Calculated properties

Calculations on N1 Ta1 W3 (P4/nmm, no. 129) with PBEsol yield an average linear CTE at 300 K from full quasi-harmonic PBEsol calculations of 5.0 ppm/K, a PBEsol thermal expansion mode cancellation ratio −α_neg/α_pos at 300 K of 0.0 % and an absolute value of the average CLTE at 300 K, calculated with PBEsol of 4.9 ppm/K.
Calculations on F5 Rb1 Ti1 (Pmmn, no. 59) with r2SCAN yield a theoretical direct band gap of 4.65 eV.
With HSE06 defect energies in mass action, we obtain for aluminum-doped 4H-SiC with a doping concentration of 10^17.6 cm⁻³, annealed at 1200 °C after growth at 1400 °C, an anion share of 1 and a hydrogen pressure of 10^−1 bar (remark: hydrogen from H2 or its compound with the anion, whichever gives it the lower chemical potential) a log10 of the hole concentration in cm⁻³ of 16.78 and a supersaturation Δμ of -0.940 eV.
With r2SCAN, we obtain for a neutral Ti vacancy (next to 6 S) in a sheet of Ti3S5Se (27-atom cell, from the pure elements) a formation enthalpy of 6.2 eV.
With r2SCAN+rVV10, we obtain for As2 B4 Cl4 (Fdd2, no. 43) a theoretical direct band gap of 3.36 eV.
With r2SCAN+rVV10, we obtain for RbCa(OH)3 (P1) an E_form of -1.8 eV atom⁻¹.
With r2SCAN+rVV10, we obtain for CrVO4-type titanium(III) phosphate (Cmcm, no. 63) a crystal density of 3.61 g/cm³, a formation energy with respect to competing phases of 16 meV atom⁻¹ and a cohesive energy of 6.14 eV atom⁻¹.
Calculations on Ba5Cu42P10 (Pmm2) with r2SCAN yield an energy width of the hyperbolic regime of 0.00 eV, a chroma √(a*² + b*²) of 5, a lightness L* of 73, a CIELAB red–green component of 3, a b* component in CIE L*a*b* color space of 4 and a smallest principal plasma frequency ħω_p of 1.81 eV.
Calculations on Mn3GeS4 (Pm-3m) with HSE06 yield a theoretical direct band gap of 0.35 eV.
With r2SCAN+D4, we obtain for CdZn3Se2Te2 (Pm) (at 1.5 GPa) a theoretical energy gap of 1.2 eV.
Calculations on Al3 S2 (R32, no. 155) with PBEsol yield a crystal density of 2.005 g/cm³, a ⟨dNN⟩ of 2.367 Å, a length of lattice vector a of 7.452 Å, a cell parameter along the c axis of 7.495 Å and a mean distance d_avg of the 8 nearest atoms from the Al site of 3.085 Å.
With r2SCAN, we obtain for Co3 Ge2 Y1 (P6/mmm, no. 191) a volume per atom of 14 Å³/atom.
Calculations on Ba1 Cd3 F8 (Pm3̄m, no. 221) with PBEsol yield an E_form of -2.6 eV atom⁻¹.
Calculations on Sr2Ca2SnS5 (C2) with r2SCAN yield a magnetic moment of 0.0 μ_B/atom.
With r2SCAN, we obtain for Ge2 Pt1 W1 (Fm3̄m, no. 225) a near-Fermi-level density of states (DOS, window half-width ≈ 0.2 eV) of 0.239 states/eV per atom, an average Fermi velocity of 7.150 10⁵ m/s, a Hill shear modulus of 69.60 GPa, a Young's modulus E in the Hill approximation of 187.0 GPa, an elastic stiffness c11 of 350.9 GPa and an elastic stiffness c12 of 123.2 GPa.
Calculations on Sn1 Sr3 Te4 (Pm3̄m, no. 221) with PBEsol yield an E_form of -1.3 eV atom⁻¹.